Computed values

We ran DFT-r2SCAN on ordered Ga₀.₂Al₀.₈P (Imm2) and found that its heat capacity at constant volume (50 K) is 5.8 J/(mol K), its heat capacity at constant volume (100 K) is 17.2 J/(mol K), its heat capacity at constant volume (200 K) is 34.0 J/(mol K), its heat capacity at constant volume (298 K) is 41.4 J/(mol K), its heat capacity at constant volume (600 K) is 47.4 J/(mol K) and its heat capacity at constant volume (1000 K) is 49.0 J/(mol K).

When MgTi3N (Pm-3m) is calculated with DFT-PBEsol, the lowest zone-center optical phonon frequency (negative if imaginary) is 205.2 cm^-1, the orientation-averaged linear thermal expansion coefficient αL(300 K) is 6.838 ppm/K, the heat-capacity-weighted average of the mode Grüneisen parameters at 300 K is 1.255, the Cp(300 K) is 106.65 J/(mol K) and the S(298.15 K) is 109.75 J/(mol K).

When CoRh₃Pt (Cmcm) is calculated with DFT-r2SCAN, the ΔE_hull is 52 meV atom⁻¹, the E_coh per atom is 5.35 eV per atom, the DOS at the Fermi level is 1.28 per eV per atom, the band value of the electronic specific heat coefficient is 15.05 mJ/(mol K²), the crystallographic density Dx is 13.73 g/cm³ and the ΔHf (incl. SOC) is -0.006 eV per atom.

We ran DFT-r2SCAN on In₂TiO₅ (Pnma) and found that its average atomic volume at 300 K is 12.02 Å3/atom, its theoretical density at a temperature of 300 K is 6.17 g/cm³, its B_static is 180 GPa, its volumetric elastic modulus at 0 K is 176 GPa, its volumetric elastic modulus at 300 K is 174 GPa and its heat capacity Cp at 300 K is 156.8 J/(mol K). In the lab, In2TiO5 (Pnma) shows a density of 6.25 g/cm³ (measured density).

We ran DFT-r2SCAN on La₁₅GdO₂₄ (C2) and found that its phonon contribution to the entropy (T = 50 K) is 76 J/(mol K), its phonon contribution to the entropy (T = 100 K) is 280 J/(mol K), its phonon contribution to the entropy (T = 200 K) is 692 J/(mol K), its phonon contribution to the entropy (T = 298 K) is 1012 J/(mol K), its phonon contribution to the entropy (T = 600 K) is 1656 J/(mol K) and its phonon contribution to the entropy (T = 1000 K) is 2156 J/(mol K).

We ran PBEsol+DMFT on D019 WCo₃ (+1.5% biaxial strain in the (10-10) plane) and found that its electronic heat capacity coefficient is 20.084 mJ/(mol K²).

We ran DFT-r2SCAN on NaSr₂IO₆ (P2₁/c) and found that its phonon contribution to the entropy (T = 50 K) is 18 J/(mol K), its phonon contribution to the entropy (T = 100 K) is 63 J/(mol K), its phonon contribution to the entropy (T = 200 K) is 150 J/(mol K), its phonon contribution to the entropy (T = 298 K) is 221 J/(mol K), its phonon contribution to the entropy (T = 600 K) is 372 J/(mol K) and its phonon contribution to the entropy (T = 1000 K) is 494 J/(mol K).

We ran DFT-r2SCAN on ScGaGe (Cmcm) and found that its ΔE_hull is 68 meV atom⁻¹, its E_coh per atom is 4.14 eV per atom, its DOS at the Fermi level is 0.51 per eV per atom, its band value of the electronic specific heat coefficient is 3.57 mJ/(mol K²) and its crystallographic density Dx is 5.70 g/cm³.